At the r²SCAN level, CsAgAlF6 in Pnma, orthorhombic shows a ΔE to next VB (same spin) of 0.00 eV. According to r²SCAN+U, Mn3OF5 in C2/m, monoclinic has a site-resolved magnetic moment (O) of -0.07 μ_B. According to r²SCAN, Rb2SnO2 in P-1, triclinic has a mean Bader basin volume V_Bader of Rb of 27.6 Å^3, a mean Bader basin volume V_Bader of Sn of 32.0 Å^3 and a mean Bader basin volume V_Bader of O of 18.0 Å^3. According to SCAN, Si(Ga) in In2GaAs3 in P21, monoclinic (1 out of 4) has a calculated energy gap between occupied and unoccupied states of 0.000 eV. According to r²SCAN+rVV10, BiInSn2Br8 in P-1, triclinic has an energy above the convex hull of 87 meV per atom, a cohesive energy Ec of 2.75 eV/atom, a theoretical density of 4.66 g/cm³ and a ΔEf with SOC of -0.718 eV/atom. At the r²SCAN+rVV10 level, Be(S) in GaS in R-3m, rhombohedral (1 out of 14) shows a substitution energy of 4.57 eV. At the r²SCAN with HSE06 band edges level, v(Mg) in MgHgS2 in P3m1, trigonal (remark: further charges may be stable) shows a ZPL (e⁻ capture at q = -1) of 0.92 eV, a reorganisation energy λ for electron capture by a centre of charge -1 of 0.58 eV, a mean phonon energy Eph for capture of an electron by the -1 charge state of 27 meV, a lower bound on the Huang–Rhys factor S for electron capture in charge state -1 of 21.2 and a configuration-coordinate crossing-point barrier for electron capture by the -1 charge state of 0.05 eV. According to r²SCAN + spin-orbit coupling, La3Fe2Ge2N3 in I4/mmm, tetragonal has a mL(Fe) with spins along the c direction of 0.056 μ_B.